## Cs3P6N11 (P4132, #213), at 600 K
r2SCAN results
50% quantile of the κL-weighted phonon frequency distribution for a 100 nm grain size: 175 cm^-1
90% quantile of the κL-weighted phonon frequency distribution for a 100 nm grain size: 751 cm^-1

## Ir3Si5 (P21/c, #14), P_Si, site 4e at 0.45 0.22 0.31, in the growth that favours it most
r²SCAN with HSE06 band edges results
E_f(q = +1, EF = E_VBM): 0.17 eV

## MgMn2S4 (I41/amd, #141)
r2SCAN results
V/N: 19.6 A^3/atom

## TiNbSi2As2 (P4mm, #99)
r2SCAN results
average QTAIM atomic volume of Ti: 9.8 Å³
average QTAIM atomic volume of Nb: 13.6 Å³
average QTAIM atomic volume of Si: 15.9 Å³
average QTAIM atomic volume of As: 20.1 Å³